Calculated properties

formula & space group & theory & lowest optical-branch frequency at the BZ center (negative for an imaginary mode) [1/cm] & one-third of the trace of the high-frequency dielectric tensor & long-wavelength index of refraction (isotropic average) & signed birefringence (n_ε − n_ω) \\
\hline
ordered ZnS0.6Se0.4 & I-4m2 & r2SCAN & 59.96 & 5.821 & 2.413 & -0.007 \\